Calculated properties

According to r²SCAN+rVV10, Rb2Y2TeSe3 (P3m1) has an electron effective mass in the ab plane of 0.51 m_e and a conduction-band effective mass along c of 0.71 m_e. At the r²SCAN level, langasite-type La3Ga5HfO14 shows an electron effective mass in the ab plane of 0.48 m_e and a conduction-band effective mass along c of 0.39 m_e. According to r²SCAN+rVV10, C14H18Cl2N2Pt (P2_1/c) has a conduction-band effective mass normal to the (001) plane of 3.7 m_e, a b-axis electron effective mass of 10 m_e and an electron effective mass along the a axis of 30 m_e. According to r²SCAN+U+rVV10, NiSnF6·6H2O (R-3) has an electron effective mass in the ab plane of 0.74 m_e and a conduction-band effective mass along c of 0.70 m_e.